DFT results

compound  symmetry  theory  result
chalcopyrite As2CdSi  -  BEEF-vdW  volume of the unit cell 401.3 Å³; number of atoms in the cell 16
LaO4ScSr  I4mm, tetragonal  r2SCAN  volume of the unit cell 205.3 Å³; number of atoms in the cell 14; volume per atom 14.67 Å³
YRuO6Cl  P1  r2SCAN+rVV10  volume of the unit cell (72 atoms) 1211 Å³; volume per atom 16.82 Å³
CaZnGe  Cmcm  HSEsol  volume of the unit cell 255.1 Å³; number of formula units Z 4
CaPRu2Si  I4mm, tetragonal  AM05  volume of the unit cell (10 atoms) 159.8 Å³
AlCHf2In  P4/mmm, tetragonal  PET-OMAD-S (machine-learned potential)  volume of the unit cell (Z = 1) 82.68 Å³; volume per atom 16.54 Å³
GePt2Ru2Si3  Pm, monoclinic  PBEsol  volume of the unit cell 114.6 Å³; number of atoms in the cell 8
TlCuMnTe2Se  P21/m  r2SCAN+rVV10  volume of the unit cell 299.4 Å³; number of atoms in the cell 12
YN  P-6m2  PET-OMAD-S (machine-learned potential)  volume of the unit cell (Z = 1) 28.74 Å³; volume per atom 14.37 Å³
BCo2  I4/mcm, tetragonal  r2SCAN  volume of the unit cell (12 atoms) 103.1 Å³; volume per atom 8.590 Å³
cubic H2Ho  -  r2SCAN  volume of the unit cell (12 atoms) 135.7 Å³
Hf2RhZr3  Cmmm, orthorhombic  r2SCAN  volume of the unit cell (Z = 2) 251.8 Å³
Al3TiZr12  P4/mmm, tetragonal  r2SCAN  volume of the unit cell (16 atoms) 340.2 Å³; volume per atom 21.26 Å³
AgBr9Mg2Rb3  P-3m1, trigonal  r2SCAN+rVV10  volume of the unit cell (Z = 1) 453.2 Å³; volume per atom 30.21 Å³
ZrPt2Se6  C2/m  rev-vdW-DF2  volume of the unit cell 405.4 Å³; number of atoms in the cell 18
C2FeLi2O6  P21/c, monoclinic  r2SCAN+U  volume of the unit cell 284.2 Å³; number of atoms in the cell 22
BaCaO6SeSr  F-43m, cubic  LDA  volume of the unit cell (40 atoms) 513.0 Å³; volume per atom 12.83 Å³
Ag2O4SnZn  P2/m, monoclinic  HSE06  volume of the unit cell 108.6 Å³; number of formula units Z 1
GaMnSn  P4/nmm, tetragonal  MACE-MPA-0 (machine-learned potential)  volume of the unit cell 108.5 Å³; number of atoms in the cell 6
N3PbSr4Ta  P21, monoclinic  r2SCAN  volume of the unit cell 490.3 Å³; number of atoms in the cell 18
CoHfPt2  I4/mmm, tetragonal  r2SCAN  volume of the unit cell (Z = 2) 122.7 Å³; volume per atom 15.34 Å³
F2O6S2Zn  I-4, tetragonal  r2SCAN  volume of the unit cell (Z = 4) 716.3 Å³; volume per atom 16.28 Å³
Ge3Se4Sn  Pm, monoclinic  rev-vdW-DF2  volume of the unit cell (8 atoms) 195.3 Å³
FeRuSiZr  F-43m, cubic  r2SCAN  volume of the unit cell (16 atoms) 222.1 Å³